{"formula": "C14H6CuN7", "sg": "C2221", "xc": "r²SCAN+rVV10", "EFG Vzz (Cu) [×10²¹ V/m²]": -0.85, "ηQ(Cu)": 0.68, "magnitude of e²qQ/h at the Cu site [MHz]": 4.50, "highest pure quadrupole resonance frequency of copper [MHz]": 2.42}
{"formula": "orthorhombic Ba1 In4 Pt1", "sg": "Cmcm", "xc": "r2SCAN", "intraband plasma frequency [eV]": 4.40, "rms electron group velocity at EF [×10⁵ m/s]": 7.36, "ρ0 × λ [×10⁻¹⁶ Ω m²]": 19.9, "lowest plasma frequency ωp [eV]": 3.32, "max. plasma freq. [eV]": 5.51, "ρ × λ (best axis) [×10⁻¹⁶ Ω m²]": 12.9}
{"formula": "monoclinic Rh1 Sn1 Y2", "sg": "P2₁/m", "xc": "r2SCAN", "optical reflectivity R at 450 nm [%]": 43, "optical reflectivity R at 550 nm [%]": 49, "optical reflectivity R at 633 nm [%]": 54, "optical reflectivity R at 650 nm [%]": 55}
{"formula": "trigonal Fe2 O9 Sr3 Y1", "sg": "P3̄m1", "xc": "r²SCAN+U", "C11 [GPa]": 239, "C12 [GPa]": 97.5, "C13 [GPa]": 88.8, "C33 [GPa]": 182, "C44 [GPa]": 78.2, "C14 [GPa]": 7.3}
{"formula": "cubic Cd3 Mg1 S4", "sg": "P4̄3m", "case": "hole transport", "xc": "HSE06 + SOC", "peak thermoelectric power factor per relaxation time at 300 K [×10¹⁰ W/(m K² s)]": 19, "peak thermoelectric power factor per relaxation time at 600 K [×10¹⁰ W/(m K² s)]": 54, "peak thermoelectric power factor per relaxation time at 900 K [×10¹⁰ W/(m K² s)]": 85}
{"formula": "Gd3Y13O24", "sg": "P1", "xc": "r2SCAN", "effective mass of holes at 13° to the ac-plane normal [m0]": 5.9, "effective mass of holes at an angle of 5° to [101̄] [m0]": 6.0, "effective mass of holes at an angle of 13° to [101] [m0]": 10}
{"formula": "orthorhombic strontium bismuth tantalate (100) on cubic calcium sulfide (100)", "xc": "r²SCAN+rVV10", "work of separation [J/m^2]": 1.16, "shortest nearest-neighbor distance across the interface [Å]": 2.25, "dipole-induced potential shift at the interface [eV]": 1.82}
{"formula": "orthorhombic S1 Se2 Tl3", "sg": "Immm", "xc": "r²SCAN+rVV10", "absorption cross section per unit volume of a small sphere in water from 400 to 700 nm [μm²/μm³]": 16, "absorption cross section per unit volume of a small sphere in water from 700 to 1350 nm [μm²/μm³]": 11}
{"formula": "Ca3Ag4ZnAs4S12", "sg": "R3", "xc": "r2SCAN", "D_calc [g/cm^3]": 3.55, "energy above the convex hull of competing phases [meV atom⁻¹]": 50, "cohesive energy [eV per atom]": 3.52}
{"formula": "hexagonal Ag3 Ca1 Ga2", "sg": "P6/mmm", "xc": "r2SCAN", "free-carrier plasma energy without interband screening [eV]": 5.59, "minimum Drude plasma frequency over polarization directions [eV]": 4.72, "energy of the lowest plasmon mode [eV]": 11.48, "plasmonic FOM (−Re ε/Im ε) at 633 nm": 0.62, "solar-weighted absorptance of an optically thick sample [%]": 27, "daylight transmission at 10 nm thickness [%]": 27}
{"formula": "BeTe", "sg": "F-43m", "case": "-1.5% uniaxial strain along [001]", "xc": "r2SCAN", "D_calc [g/cm^3]": 5.030, "average nearest-neighbor distance ⟨dNN⟩ [Å]": 2.447, "shortest center-to-vertex distance in the Be coordination polyhedron [Å]": 2.447, "longest center-to-vertex distance in the Be coordination polyhedron [Å]": 2.447, "mean transverse strain ε_trans [%]": 0.430, "expt.": "unstrained BeTe (zincblende, F-43m): density 5.09 g/cm³ (calculated (X-ray) density)"}
{"formula": "hexagonal Ba1 In6 O12 Sr2", "sg": "P6̄", "xc": "r2SCAN", "gravimetric heat capacity at constant volume (298 K) [J/(g K)]": 0.364}
{"formula": "cubic strontium dichloride", "case": "-2.4% strain along the [110] axis, no transverse cell relaxation", "xc": "r²SCAN+D3(BJ)", "lowest optical phonon frequency at Γ (imaginary shown as negative) [cm^-1]": 149.0}
{"formula": "triclinic O11 V2 W2", "sg": "P1̄", "xc": "r²SCAN+U", "cell volume per atom [Å3/atom]": 13}
{"formula": "orthorhombic trilead tetraoxide (Pb₃O₄)", "sg": "Pbam", "case": "evaluated at temperature T = 300 K", "xc": "r2SCAN", "median group velocity of heat-carrying phonons along the direction of highest thermal conductivity [km/s]": 1.7, "median τph (heat carriers, highest-κ direction) [ps]": 3.6}
{"formula": "trigonal Ag1 Se2 Tm1", "sg": "P3̄m1", "case": "carriers: holes", "xc": "a model fitted to full electron-phonon transport (PBEsol, on bands fitted to HSE06's)", "maximum p-type power factor (direction-averaged, from a model fitted to full matrix elements) [μW/(cm K²)]": 7.2}